1. Pd5Ga3 (Pbam): DFT-r2SCAN net magnetic moment 0.0 μB per atom
2. BaCrSe₃ (P2₁, #4): r2SCAN+rVV10 (remark: the magnetic order is undecided) net magnetic moment 0.6 μB per atom